DFT results

At the r2SCAN+rVV10 with HSE06 band edges level, Cc Ga2Se3(010) on F-43m GaN(110) shows a valence offset (film less substrate) of 0.63 eV and a conduction offset (film less substrate) of -0.32 eV.
At the r2SCAN+rVV10 with HSE06 band edges level, Pmn21 Cu3PSe4(010) on P-3m1 HfSe2(0001) shows a valence offset (film less substrate) of 0.37 eV and a conduction offset (film less substrate) of 0.44 eV.
At the r2SCAN+rVV10 with HSE06 band edges level, hexagonal MoTe2(0001)/cubic Cs2PbCl6(111) shows a valence offset (film less substrate) of 1.73 eV and a conduction offset (film less substrate) of 0.518 eV.
According to r2SCAN+rVV10 with HSE06 band edges, tetragonal GeO2(100)/cubic PbS(100) has a valence offset (film less substrate) of -3.68 eV.
At the r2SCAN+rVV10 with HSE06 band edges level, cubic SrTiO3(100)/NaCl-type KH(100) shows a valence offset (film less substrate) of -0.66 eV and a conduction offset (film less substrate) of -1.83 eV.
At the r2SCAN+rVV10 with HSE06 band edges level, cubic CdSe(110)/cubic CdS(110) shows a valence offset (film less substrate) of 0.611 eV.
According to r2SCAN+rVV10 with HSE06 band edges, cubic CdSe(110)/trigonal SiO2(10-10), fit 3 has a valence offset (film less substrate) of 3.23 eV and a conduction offset (film less substrate) of -3.25 eV.
According to r2SCAN+rVV10 with HSE06 band edges, Cmc21 Si2N2O(110) on R-3c TeO3(01-12) has a valence offset (film less substrate) of 0.58 eV and a conduction offset (film less substrate) of 4.08 eV.
According to r2SCAN+rVV10 with HSE06 band edges, F-43m CuI(100) on Pm-3m TlCl(100), fit 2 has a valence offset (film less substrate) of -0.636 eV and a conduction offset (film less substrate) of -0.346 eV.
According to r2SCAN+rVV10 with HSE06 band edges, orthorhombic Bi2MoO6(100)/cubic BaO(100) has a valence offset (film less substrate) of -0.85 eV and a conduction offset (film less substrate) of -1.03 eV.
According to r2SCAN+rVV10 with HSE06 band edges, tetragonal PbClF(001)/cubic GaAs(100) has a valence offset (film less substrate) of -3.52 eV and a conduction offset (film less substrate) of -0.539 eV.
According to r2SCAN+rVV10 with HSE06 band edges, cubic GeTe(111)/chalcopyrite AgGaTe2(101) has a valence offset (film less substrate) of 0.474 eV and a conduction offset (film less substrate) of -0.303 eV.
According to r2SCAN+rVV10 with HSE06 band edges, cubic RbI(100)/cubic CaO(100) has a valence offset (film less substrate) of -0.723 eV and a conduction offset (film less substrate) of -1.43 eV.
According to r2SCAN+rVV10 with HSE06 band edges, cubic La2Hf2O7(110)/cubic K2Se(110) has a valence offset (film less substrate) of -2.28 eV and a conduction offset (film less substrate) of 0.665 eV.
At the r2SCAN+rVV10 with HSE06 band edges level, F-43m BN(110) on I-42d CuGaS2(110) shows a valence offset (film less substrate) of -1.73 eV and a conduction offset (film less substrate) of 1.88 eV.
According to r2SCAN+rVV10 with HSE06 band edges, tetragonal MgF2(110)/orthorhombic BaAu2P4(011) has a valence offset (film less substrate) of -6.29 eV and a conduction offset (film less substrate) of 2.57 eV.